TiV2 [No. 194] by PET-OMAD-S (machine-learned potential) => cell volume V (12 atoms) 171.5 Å³
hexagonal-diamond Ge by GFN1-xTB (tight binding) => unit cell volume (4 atoms) 97.40 Å³, volume per atom 24.35 Å³
B1 NaCl by PBE+D3(BJ) => unit cell volume 174.3 Å³, number of formula units Z 4, volume per atom 21.78 Å³
BaC2 [No. 15] by DFT-PBEsol => volume of the conventional unit cell (Z = 4) 270.5 Å³